Calculated properties

compound & symmetry & case & theory & remark & result \\
\hline
orthorhombic-II HfO2 & - & Ta substituting for Hf & r2SCAN with HSE06 band edges & further charges may be stable & number of unpaired electrons in the +1 charge state 0.00; number of unpaired electrons in the 0 charge state 1 \\
AlSrB3O7 & No. 67 & - & HSE & - & calculated energy gap 7.43 eV \\
6R-TaSe2 & - & +1% uniaxial strain along [11-20], other dimensions held & rev-vdW-DF2 & - & density of states N(E) averaged over approximately E_F ± 0.2 eV 0.633 states/eV per atom \\
VNbTaSi6 & No. 3 & - & GGA-PBEsol & - & ΔH_f -0.59 eV per atom \\
Mn(SeO3)2 & P21/c & - & r2SCAN+U & - & m_e* 1.40 m_0 \\
Mn2Pd3Sn & C2/m & - & r²SCAN & - & C44 52.4 GPa; C55 37.2 GPa; C66 68.1 GPa; C15 31.7 GPa; C25 -26.0 GPa; C35 -14.0 GPa \\
Ge3AsP2 & No. 12 & - & r2SCAN+rVV10 & - & C44 26.2 GPa; C55 25.2 GPa; C66 36.8 GPa; C15 18.5 GPa; C25 9.9 GPa; C35 22.2 GPa \\
VZrSi & No. 139 & - & r²SCAN & - & optical dielectric constant (real part, 633 nm) 1.2; ε″(633 nm) 23 \\
Sc3In2AlN6 & P-3m1 & - & r2SCAN+rVV10 & - & volume 11.2 Å³/atom \\
Ni2Ru3 & No. 166 & - & MACE-MPA-0 (machine-learned potential) & - & ΔH_f 0.15 eV per atom \\
BeCdS2 & No. 115 & hole transport & r2SCAN + SOC & - & thermoelectric power (TEP) at 900 K with doping of 1e+18 per cubic centimetre 714 uV/K; thermoelectric power (TEP) at 900 K with doping of 1e+19 per cubic centimetre 516 uV/K; thermoelectric power (TEP) at 900 K with doping of 1e+20 per cubic centimetre 321 uV/K; thermoelectric power (TEP) at 900 K with doping of 1e+21 per cubic centimetre 153 uV/K \\
Cr3Cu on amorphous Al2O3 & - & - & r²SCAN & a learned potential made the glass & separated-electrode WF 4.111 eV; unrelaxed W_sep 1.748 J/m² \\
hexagonal Hf2S (10-10)/fcc Cu (111) interface, coincidence cell 2 & - & - & r2SCAN+rVV10 & - & interfacial work of separation 2.57 J/m²; shortest interatomic distance across the interface 2.14 angstrom; CPD -0.582 eV \\
Lu(CO3)(OH) & No. 19 & - & r2SCAN shifted to the HSE06 gap & - & refractive index n along [100] at λ = 589 nm 1.79; index of refraction for b-polarized light (589 nm) 1.73; index of refraction for c-polarized light (589 nm) 1.78 \\
Sn2Ca3N2 & No. 11 & - & r²SCAN & - & avg. Bader charge (Ca) 1.42 e; avg. Bader charge (Sn) -0.30 e; avg. Bader charge (N) -1.83 e \\
SnSc2ZnN4 & No. 82 & - & GGA-PBEsol & without LO-TO splitting & highest phonon wavenumber at q = 0 (without LO–TO splitting) 625 cm^-1 \\